Calculated properties

According to mBJ, As3Li4PSr4 in #6 (at p = 2 GPa) has a calculated band gap of 1.61 eV.
According to r²SCAN+rVV10, SbH in C2/m has a calculated band gap of 1.47 eV.
According to r²SCAN+rVV10, SrAs3 (strontium arsenide) in #12 has a calculated band gap of 0.14 eV.
At the WC level, Al2Cs2P2S in #12 shows a calculated band gap of 1.77 eV.
At the BEEF-vdW level, Rh3Zn2Sb (rhodium zinc antimonide) in #164 shows a calculated band gap of 0.00 eV.
According to DFT-LDA, HfTiC2 (hafnium titanium carbide) in #59 (cell parameters taken from HfZrC2) has a calculated band gap of 0.00 eV.
According to HSE06 hybrid DFT, KPbMnBr6 (potassium lead manganese bromide) in #163 has a calculated band gap of 0.57 eV.
According to HSE06 hybrid DFT, Br2O2Pb4S in #12 has a calculated band gap of 2.41 eV.
At the r2SCAN meta-GGA level, Sc2Ag2Al in Cmmm shows a calculated band gap of 0.00 eV.
According to HSE06 hybrid DFT, GePtSi3V3 in #99 has a calculated band gap of 0.00 eV.
According to HSE06 hybrid DFT, perovskite CrO3Y has a calculated band gap of 4.43 eV.
According to HSE03+SOC, Hf2CrIn in P4/mmm (+0.8% uniaxial strain along [100]) has a calculated band gap of 0.00 eV.
At the DFT (PBEsol) level, Hf4ZrTiN4O6 in Cm shows a calculated band gap of 2.17 eV.
At the DSH level, SrAl2S4 in I422 (-1.6% biaxial strain in the (110) plane) shows a calculated band gap of 5.83 eV.
At the HSE12 level, intermetallic Sc3VRu4 in #123 shows a calculated band gap of 0.00 eV.
At the r²SCAN+rVV10 level, AlCl9N3P3 in #31 shows a calculated band gap of 4.30 eV.
At the PBEsol+D3 level, AgCuN2O2Si2 in #6 shows a calculated band gap of 1.17 eV.
At the HISS level, In2GaAsSb2 in P-4m2 (at 6 GPa) shows a calculated band gap of 1.01 eV.
According to SCAN, Sc2SnS4 (scandium tin sulfide) in #166 has a calculated band gap of 0.00 eV.
At the HSE06 hybrid DFT level, Ac6O12Te in #148 shows a calculated band gap of 4.11 eV.
According to DFT-LDA, B2Cu2S3Se in #7 (ε = +3% along [100], all other strain components zero) has a calculated band gap of 1.72 eV.
According to DFT-LDA, ClI2Sc in #8 has a calculated band gap of 2.28 eV.
According to HSE06 hybrid DFT, Cd6Zn(SH)S6Cl in Pm has a calculated band gap of 2.31 eV.
According to r2SCAN meta-GGA, Ca2Ru3O8 (calcium ruthenium oxide) in #12 has a calculated band gap of 0.37 eV.
According to r²SCAN0, S2Sb in #12 has a calculated band gap of 2.59 eV.
At the HSE06 hybrid DFT level, Sr5In2P6 (strontium indium phosphide) in #55 shows a calculated band gap of 0.99 eV.
At the HSE06 hybrid DFT level, PbS2 (lead sulfide) in #186 shows a calculated band gap of 0.74 eV.
According to DFT (PBEsol), TaSi3Ge4 in R3m has a calculated band gap of 0.00 eV.
According to HSE06 hybrid DFT, Rb2NiRhF6 (rubidium nickel rhodium fluoride) in #139 has a calculated band gap of 2.76 eV.
According to r2SCAN meta-GGA, Ti3Ge (titanium germanide) in #63 has a calculated band gap of 0.00 eV.
According to r²SCAN+D3(BJ), stibnite S3Sb2 in #62 has a calculated band gap of 1.43 eV. As measured, it has a band gap of 1.72 eV (orthorhombic, 298 K, direct).
At the r²SCAN+rVV10 level, C10H10Br4Cl2N2O2U in #2 shows a calculated band gap of 2.35 eV.